r²SCAN run on Ru3 Ti1 V2 (P4/mmm) finished: number of electrons in occupied 3d states per Ti atom = 2.8, DOS-weighted average of E − E_F over occupied Ti 3d states = -3.01 eV, number of electrons in occupied 3d states per V atom = 3.8, DOS-weighted average of E − E_F over occupied V 3d states = -2.75 eV, number of electrons in occupied 4d states per Ru atom = 7.3, DOS-weighted average of E − E_F over occupied Ru 4d states = -3.49 eV
r²SCAN run on Cr1 Nd1 O1 Se2 (C2/m) finished: number of electrons in occupied 4p states per Se atom = 4.6, DOS-weighted average of E − E_F over occupied Se 4p states = -3.35 eV